DFT results

crystal  symmetry  functional  remark  result
CaLa2Os  Pnma  r2SCAN  -  unit cell volume (Z = 4) 490.9 Å³; volume per atom 30.68 Å³
TaIrCu4  F-43m  BLYP  -  unit cell volume 322.9 Å³; number of atoms in the cell 24
LiBSiO4  I-4  MACE-MPA-0+D3(BJ) (machine-learned potential)  -  volume of the unit cell 133.0 Å³; number of atoms in the cell 14; volume per atom 9.499 Å³
Ni  -  LDA  -  volume of the unit cell (4 atoms) 39.90 Å³; volume per atom 9.976 Å³
Rh5Al3  Cmmm  PET-OMat-S (machine-learned potential)  -  volume of the unit cell (Z = 2) 221.6 Å³
Ag2PdSn  Pmmn  PET-OMat-S (machine-learned potential)  -  cell volume (8 atoms) 145.6 Å³
Y(SeO3)F  P21/c  HSE06  -  volume of the conventional unit cell 327.6 Å³; number of atoms in the cell 24
InBi3Se2Te4  Imm2  PBEsol  -  unit cell volume (20 atoms) 601.0 Å³
Cu2GaBS4  I-4  r2SCAN  -  unit cell volume (16 atoms) 260.0 Å³; volume per atom 16.25 Å³
Y2ZnGa3  Imm2  r2SCAN  -  volume of the conventional unit cell 242.2 Å³; number of formula units Z 2
L12 Mn3Ge  -  LAK  doubtful  unit-cell volume (4 atoms) 63.90 Å³
Ta4CN3  Pm-3m  r2SCAN  -  cell volume V (Z = 1) 85.92 Å³